the RPA on the spins' coupling (on r2SCAN+U's orbitals) gives BaSrFe4O7 (space group Cc, monoclinic) an E_AFM − E_FM (RPA) of -124 meV per magnetic atom.